TiAu2 (space group P4/nmm); OFR2; unit cell volume (6 atoms): 100.8 Å³
Sc5GeS5 (space group C2/m); PET-OMat-S (machine-learned potential); unit-cell volume: 439.4 Å³; number of formula units Z: 2